[HSE06 with spin-orbit coupling] Cs2KSb (P63/mmc): signed inversion gap at the HSE06 level (positive if normal, negative if inverted) = 0.81 eV, HSE06+SOC band gap = 0.78 eV, topological bandgap E_g,topo (HSE06) = 0.00 eV
[PBEsol] Na2PdH2 (I4/mmm): out-of-plane (c-axis) ρλ product = 563.2 10⁻¹⁶ Ω m²